We ran vdW-DF3-opt2 on Sm2Mn3Sb4S12 (C2/m) and found that its unit cell volume (42 atoms) is 894.6 Å³.
We ran LDA on W₂MoSi₆ (C222, #21) and found that its volume of the unit cell is 235.0 Å³ and its number of formula units Z is 2.